Simulation summary

crystal & symmetry & theory & result \\
\hline
InGaTe3 & Cc & r2SCAN+rVV10 & EFG tensor eigenvalue V$_{zz}$ for In -7.51 ×10²¹ V/m²; indium electric field gradient (EFG) asymmetry parameter 0.32; magnitude of the In quadrupole coupling constant 140 MHz; highest pure quadrupole resonance frequency of indium 23.2 MHz; EFG tensor eigenvalue V$_{zz}$ for Ga -3.98 ×10²¹ V/m²; gallium electric field gradient (EFG) asymmetry parameter 0.34 \\
Sc$_4$BiSe$_2$ & Cmcm & r²SCAN & EFG tensor eigenvalue V$_{zz}$ for Bi -23.4 ×10²¹ V/m²; bismuth electric field gradient (EFG) asymmetry parameter 0.96; magnitude of the Bi quadrupole coupling constant 239 MHz; highest pure quadrupole resonance frequency of bismuth 36.7 MHz; EFG tensor eigenvalue V$_{zz}$ for Se -3.40 ×10²¹ V/m²; selenium electric field gradient (EFG) asymmetry parameter 0.64 \\